ScHfZn3 in Cmcm
functional: DFT (r2SCAN)
principal component of the electric field gradient at the scandium site: -2.17 ×10²¹ V/m²
ηQ(Sc): 0.12
magnitude of the Sc quadrupole coupling constant: 11.5 MHz
highest pure quadrupole resonance frequency of scandium: 2.47 MHz
principal component of the electric field gradient at the hafnium site: -21.8 ×10²¹ V/m²
ηQ(Hf): 0.22

TlCeTe2 in R-3m
functional: r2SCAN+rVV10
principal component of the electric field gradient at the thallium site: -2.33 ×10²¹ V/m²
ηQ(Tl): 0.00
principal component of the electric field gradient at the tellurium site: 3.56 ×10²¹ V/m²
ηQ(Te): 0.01

Cu3ZnTe4 in P-43m
functional: DFT (r2SCAN)
principal component of the electric field gradient at the copper site: -1.36 ×10²¹ V/m²
ηQ(Cu): 0.00
magnitude of the Cu quadrupole coupling constant: 7.23 MHz
highest pure quadrupole resonance frequency of copper: 3.62 MHz
principal component of the electric field gradient at the zinc site: 0.00 ×10²¹ V/m²
principal component of the electric field gradient at the tellurium site: 1.95 ×10²¹ V/m²

Ti8Mo2Os in C2/m
functional: DFT (r2SCAN)
principal component of the electric field gradient at the molybdenum site: 12.4 ×10²¹ V/m²
ηQ(Mo): 0.19
magnitude of the Mo quadrupole coupling constant: 6.60 MHz
highest pure quadrupole resonance frequency of molybdenum: 1.97 MHz

CoPt2 in I4_1/amd
functional: DFT (r2SCAN)
principal component of the electric field gradient at the cobalt site: -3.87 ×10²¹ V/m²
magnitude of the Co quadrupole coupling constant: 39.3 MHz
highest pure quadrupole resonance frequency of cobalt: 8.36 MHz

FrNaHgSe2 in Cmme
functional: r2SCAN+rVV10
principal component of the electric field gradient at the selenium site: 35.1 ×10²¹ V/m²
ηQ(Se): 0.02

CaRh3Ge6 in Cmcm
functional: DFT (r2SCAN)
principal component of the electric field gradient at the calcium site: -1.28 ×10²¹ V/m²
ηQ(Ca): 0.34
magnitude of the Ca quadrupole coupling constant: 1.27 MHz
highest pure quadrupole resonance frequency of calcium: 0.268 MHz

Cs2NiMnS4 in Fddd
functional: r2SCAN+rVV10
principal component of the electric field gradient at the sulfur site: -6.17 ×10²¹ V/m²
ηQ(S): 0.17
magnitude of the S quadrupole coupling constant: 10.4 MHz
highest pure quadrupole resonance frequency of sulfur: 5.21 MHz

Na2AgYBr6 in R3
functional: r2SCAN+rVV10
principal component of the electric field gradient at the silver site: 0.78 ×10²¹ V/m²
ηQ(Ag): 0.00
principal component of the electric field gradient at the yttrium site: -0.168 ×10²¹ V/m²
ηQ(Y): 0.00

Al(SeH)Se in Pma2
functional: r2SCAN+rVV10
principal component of the electric field gradient at the aluminum site: -2.05 ×10²¹ V/m²
ηQ(Al): 0.85
magnitude of the Al quadrupole coupling constant: 7.28 MHz
highest pure quadrupole resonance frequency of aluminum: 1.97 MHz
principal component of the electric field gradient at the hydrogen site: 1.21 ×10²¹ V/m²
ηQ(H): 0.00

C16H38I2N4O2 in P-1
functional: r2SCAN+rVV10
principal component of the electric field gradient at the oxygen site: -14.7 ×10²¹ V/m²
ηQ(O): 0.78
magnitude of the O quadrupole coupling constant: 9.11 MHz
highest pure quadrupole resonance frequency of oxygen: 2.50 MHz
principal component of the electric field gradient at the iodine site: -5.92 ×10²¹ V/m²
ηQ(I): 0.66

CoGa4Al in I4/mcm
functional: DFT (r2SCAN)
principal component of the electric field gradient at the cobalt site: -0.59 ×10²¹ V/m²
ηQ(Co): 0.00
magnitude of the Co quadrupole coupling constant: 6.01 MHz
highest pure quadrupole resonance frequency of cobalt: 1.29 MHz
principal component of the electric field gradient at the gallium site: 5.29 ×10²¹ V/m²
ηQ(Ga): 0.74